Simulation summary

Crystal, Space group, Functional, Remark, Result
SCl8, P1, rev-vdW-DF2, -, unit cell volume (Z = 1) 252.1 Å³
HfMoGe, Pnma, r2SCAN, -, unit cell volume 204.9 Å³; number of atoms in the cell 12; volume per atom 17.07 Å³
BaMgGe, Pnma, r2SCAN, -, unit cell volume (12 atoms) 341.2 Å³; volume per atom 28.44 Å³
W2MnRu, Fm-3m, PET-OMat-S (machine-learned potential), -, unit cell volume 231.7 Å³; number of formula units Z 4
Y4Sb3Bi, I4/mmm, PBEsol, -, unit cell volume 465.0 Å³; number of atoms in the cell 16
Rb4Cu3MgF12, Im-3, r2SCAN, -, unit cell volume 552.0 Å³; number of formula units Z 2
Ca4TeSF4, Cmmm, r2SCAN, -, unit cell volume (20 atoms) 363.7 Å³
NiCu, P-6m2, r2SCAN, -, unit cell volume 21.80 Å³; number of formula units Z 1; volume per atom 10.90 Å³
AuGa, P21/m, rev-vdW-DF2, -, unit cell volume 71.97 Å³; number of formula units Z 2
La2AgAuSi2, C2/m, PBEsol, -, unit cell volume (24 atoms) 543.4 Å³
CaMg6MnO8, P4/mmm, r2SCAN+U, -, unit cell volume (Z = 1) 163.2 Å³
Ba2PdZn7, P-4m2, r2SCAN, -, unit cell volume (Z = 1) 216.7 Å³; volume per atom 21.67 Å³
PbHg3Te4, I-42m, PBEsol, -, unit cell volume (Z = 2) 598.1 Å³
Na3Ga, P4/mmm, HSE06, -, unit cell volume 118.3 Å³; number of formula units Z 1
VPt3, Pm-3m, AM05, -, unit cell volume (Z = 1) 57.48 Å³
Sc2GaAlN4, P4mm, PET-MAD-S 1.6 (machine-learned potential), -, unit cell volume 81.19 Å³; number of formula units Z 1
Cs2SnF2Br4, C2/m, PBEsol, -, unit cell volume (18 atoms) 587.1 Å³; volume per atom 32.61 Å³
NH4Mo3S6·NH3, P1, r2SCAN+rVV10, -, unit cell volume 477.7 Å³; number of formula units Z 2
L12 NbIr3, -, MACE-MPA-0 (machine-learned potential), -, unit cell volume 60.81 Å³; number of atoms in the cell 4
FePt2Ni, P3m1, PET-OMat-S (machine-learned potential), -, unit cell volume 55.09 Å³; number of atoms in the cell 4
Hf2Al2C3, C2/m, r2SCAN, -, unit cell volume (14 atoms) 176.0 Å³; volume per atom 12.57 Å³
ZnFeSb, P4/nmm, HSE06, "doubtful: a missing or small moment may come from starting with too little spin, or none", unit cell volume 97.23 Å³; number of formula units Z 2
CaCdO2, P4/mmm, PBEsol, -, unit cell volume (4 atoms) 57.19 Å³
Ti2TaVGe2, P-4m2, LDA, -, unit cell volume 91.31 Å³; number of formula units Z 1; volume per atom 15.22 Å³